DFT results

CuNbF6 (space group R-3) by B3LYP -> volume of the unit cell (hexagonal axes) 433.2 Å³, number of atoms in the cell 24
C15H13Cl3N3NdO (space group P-1, triclinic) by r2SCAN+rVV10 -> cell volume V (72 atoms) 810.0 Å³
CdCu2GeS3Se (space group Cm, monoclinic) by LDA -> unit-cell volume 314.4 Å³, number of atoms in the cell 16
MoMg3N4 (space group Pmn2_1, orthorhombic) by HISS+SOC -> cell volume V 201.6 Å³, number of atoms in the cell 16
AlLaLi2Te4 (space group P2/m, monoclinic) by PBEsol -> conventional cell volume (8 atoms) 216.9 Å³, volume per atom 27.12 Å³
GaInO3 (space group R-3, rhombohedral) by PBEsol+D3(BJ) -> cell volume V (hexagonal axes, Z = 6) 333.6 Å³, volume per atom 11.12 Å³
Ni4HfB4 (space group P4_2/nmc, tetragonal) by r²SCAN -> cell volume V (18 atoms) 167.4 Å³
potassium ferrite (space group Pbca, orthorhombic) by optB88-vdW -> volume of the unit cell (64 atoms) 982.4 Å³
AcCsS2 (space group P6_3/mmc, hexagonal) by PBEsol -> conventional cell volume 269.6 Å³, number of formula units Z 2, volume per atom 33.70 Å³
Tl4C2Te5Se (space group C2, monoclinic) by PET-MAD-S 1.6 (machine-learned potential) -> cell volume 766.7 Å³, number of formula units Z 2
Ir2RhTi3 (space group P4/mmm, tetragonal) by r²SCAN -> conventional cell volume 88.80 Å³, number of atoms in the cell 6
RbTl3Cr2O8 (space group P21/m) by r2SCAN+rVV10 -> unit cell volume 484.1 Å³, number of atoms in the cell 28